Calculated properties

YCd<sub>4</sub>O(BO<sub>3</sub>)<sub>3</sub> (Cm); r2SCAN+D3; calculated least direct gap: 2.86 eV
Zr<sub>2</sub>FeRh (P4/mmm); r²SCAN; interband ε2 (0.5 eV): 60; interband ε2 (0.75 eV): 53; interband ε2 (1 eV): 37; interband ε2 (1.25 eV): 26; interband ε2 (1.5 eV): 23; interband ε2 (2 eV): 18
AlTaO<sub>4</sub> (aluminium tantalate) (I4<sub>1</sub>md), Ta<sub>Al</sub>; DD-RSH-CAM; transition level above valence band (+2/+1): 4.10 eV; transition level below conduction band (+2/+1): 1.46 eV; transition level above valence band (+1/0): 4.29 eV; transition level below conduction band (+1/0): 1.27 eV; transition level above valence band (0/-1): 4.71 eV; transition level below conduction band (0/-1): 0.85 eV
Ca2P2Se6 (P21/c); DD-r2SCANH with spin-orbit coupling; excess of the least direct gap over the band gap by DD-r2SCANH: 0.03 eV
LiPdPaTe3 (P21/m); r2SCAN+rVV10; nearest neighbours (Pd–Te): 2.67 Å; nearest neighbours (Li–Te): 2.86 Å; nearest neighbours (Pa–Te): 3.07 Å
Fe<sub>2</sub>TiO<sub>5</sub> (iron(III) titanate) (C2/c); r2SCAN+U; rms displacement at 298 K (Fe, a): 0.064 Å; rms displacement at 298 K (Fe, b): 0.068 Å; rms displacement at 298 K (Fe, c): 0.070 Å; rms displacement at 298 K (Ti, a): 0.076 Å; rms displacement at 298 K (Ti, b): 0.064 Å; rms displacement at 298 K (Ti, c): 0.079 Å
Tl<sub>2</sub>Al<sub>2</sub>Se<sub>3</sub>S (Pm); MACE-MPA-0 (machine-learned potential); energy of formation: -0.76 eV/atom
KNb<sub>3</sub>O<sub>8</sub> (potassium triniobate) (Cmcm), N<sub>O</sub>, on the 4c site with fractional coordinates (0, 0.28, 0.25); HSE; transition level above valence band (+1/0): 1.01 eV; transition level below conduction band (+1/0): 3.12 eV; transition level above valence band (0/-1): 1.45 eV; transition level below conduction band (0/-1): 2.67 eV